Compound & Space group & Case & Theory & Remark & Result \\
\hline
tetragonal Bi2DyO4I & P4/mmm & small electron polaron & DFT-r2SCAN & no self-trapped carrier was found & trapping energy 0.00 eV \\
Sr2GdO4 & Pbam & - & DFT-r2SCAN & - & formation energy -3.0 eV per atom \\
Ca6SnO8 & Fm-3m & (111) surface & DFT-r2SCAN & - & surface energy 1.6 J/m² \\
K2MnU2Se6 & C2/m & - & r²SCAN+rVV10 & - & states at Fermi level with spin-orbit coupling 0.24 per eV per atom \\
monoclinic CuPbF4 (010) & C2/m & 11.5 Å slab & DFT-r2SCAN & - & largest spin moment on one atom 0.756 μB \\
cubic MoNb2Zr3O & Fd-3m & spin-orbit: if heavy & r²SCAN with the coupling to phonons & - & Sommerfeld coefficient γ in r2SCAN, with any correction for spin-orbit coupling 18.40 mJ/(mol K²) \\
rhombohedral FeNaO3 & R-3 & - & DFT-HSE06 & - & calculated band gap 2.7 eV \\
tetragonal Rb4SSe & P4/mmm & - & HSE03+SOC & - & elastic constant C33 28.42 GPa; elastic constant C44 6.36 GPa; Poisson's ratio (Hill average) 0.295; longitudinal speed of sound in a polycrystal 2.913 km/s; transverse speed of sound in a polycrystal 1.571 km/s; elastic Debye temperature 150.8 K \\